{"formula": "Mo6Fe4Ca3O24", "sg": "P-1", "xc": "r2SCAN+U", "magnetic moment [μB/atom]": 0.38}
{"formula": "FeCoSi", "sg": "P63/mmc", "case": "on the lattice of FeCoGa", "xc": "LDA (VWN)", "magnetic moment [μB/atom]": 0.77}
{"formula": "NiPtF2", "sg": "R-3m", "case": "(11-20) face, 7.0 Å thick film", "xc": "HSE06 hybrid DFT", "magnetic moment [μB/atom]": 0.70}
{"formula": "ZrV2O6", "sg": "Cm", "xc": "r2SCAN+U", "magnetic moment [μB/atom]": 0.00}
{"formula": "YSb3Se6", "sg": "P21/m", "xc": "r2SCAN+rVV10", "magnetic moment [μB/atom]": 0.00}
{"formula": "Pt2PdMn", "sg": "P4/mmm", "xc": "r2SCAN meta-GGA", "magnetic moment [μB/atom]": 0.00}
{"formula": "Bi2FeO5", "sg": "P1", "xc": "r2SCAN+U+rVV10", "remark": "the magnetic order is undecided", "magnetic moment [μB/atom]": 0.17}
{"formula": "cobalt(II) tellurite", "sg": "Pnma", "xc": "r2SCAN+U+rVV10", "magnetic moment [μB/atom]": 0.00}
{"formula": "C20H18N4NiO6", "sg": "P-1", "xc": "r2SCAN+rVV10", "magnetic moment [μB/atom]": 0.04}
{"formula": "GaNi2Mn", "sg": "P4/mmm", "xc": "r2SCAN meta-GGA", "remark": "not the ground state", "magnetic moment [μB/atom]": 0.00, "expt.": "GaNi2Mn (L21, Fm-3m): saturation moment per atom 1.04 μB (spontaneous magnetisation at 4.2 or 5 K)"}
{"formula": "Fe3Hf2Si", "sg": "P63/mmc", "xc": "r2SCAN meta-GGA", "magnetic moment [μB/atom]": 0.74}
{"formula": "AmB4O8", "sg": "C2/c", "xc": "r2SCAN meta-GGA", "magnetic moment [μB/atom]": 0.38}
{"formula": "manganese monoselenide", "sg": "I-4m2", "xc": "DFT-LDA", "magnetic moment [μB/atom]": 0.00}
{"formula": "Fe3CrSn2P6O24", "sg": "R3", "xc": "r2SCAN+U", "magnetic moment [μB/atom]": 0.06}
{"formula": "Fe5Sn2B", "sg": "I4/mcm", "xc": "r2SCAN meta-GGA", "magnetic moment [μB/atom]": 1.56}
{"formula": "Ti2CrSe4", "sg": "C2/m", "xc": "r2SCAN meta-GGA", "magnetic moment [μB/atom]": 0.86}
{"formula": "NaZn2InTe4", "sg": "I-42m", "xc": "r2SCAN+rVV10", "magnetic moment [μB/atom]": 0.00}
{"formula": "Co5WTi4", "sg": "P4/mmm", "xc": "MS-B86bl", "remark": "doubtful", "magnetic moment [μB/atom]": 0.49}
{"formula": "In6Ti5", "sg": "Immm", "xc": "r2SCAN meta-GGA", "magnetic moment [μB/atom]": 0.00}
{"formula": "KCdVCl6", "sg": "Cc", "xc": "r2SCAN+U+rVV10", "magnetic moment [μB/atom]": 0.00}
{"formula": "PuZnF6", "sg": "Fm-3m", "xc": "r2SCAN meta-GGA", "magnetic moment [μB/atom]": 0.00}
{"formula": "BaGeO3", "sg": "P212121", "xc": "HSE06 hybrid DFT", "magnetic moment [μB/atom]": 0.00}
{"formula": "vanadium(III) oxide bromide", "sg": "Pmmn", "xc": "r2SCAN+rVV10", "magnetic moment [μB/atom]": 0.00}
{"formula": "C26H12Br4FeO2S12", "sg": "C2/c", "case": "+1% biaxial strain in the (001) plane", "xc": "r2SCAN+D3(BJ)", "magnetic moment [μB/atom]": 0.09}
{"formula": "lithium strontium orthosilicate", "sg": "I-42m", "xc": "r2SCAN meta-GGA", "magnetic moment [μB/atom]": 0.00}
{"formula": "AlHg2CuS4", "sg": "I-4", "xc": "r2SCAN meta-GGA", "magnetic moment [μB/atom]": 0.00}
{"formula": "ReAg2RbBr8", "sg": "P-1", "xc": "r2SCAN+rVV10", "magnetic moment [μB/atom]": 0.00}
{"formula": "MnFe2Ni3", "sg": "C2/m", "case": "(100) surface, 7.4 Å film", "xc": "DFT (PBEsol)", "magnetic moment [μB/atom]": 1.48}
{"formula": "NiCu4P2", "sg": "I4/m", "xc": "r2SCAN+rVV10", "magnetic moment [μB/atom]": 0.00}
{"formula": "ZnSrBa3", "sg": "P21/m", "xc": "r2SCAN meta-GGA", "magnetic moment [μB/atom]": 0.00}
{"formula": "RuGaMnO6", "sg": "P42nm", "xc": "r2SCAN+U", "magnetic moment [μB/atom]": 0.00}
{"formula": "C12H20CoN2O12", "sg": "C2/m", "case": "P = 1.5 GPa", "xc": "r2SCAN+rVV10", "magnetic moment [μB/atom]": 0.06}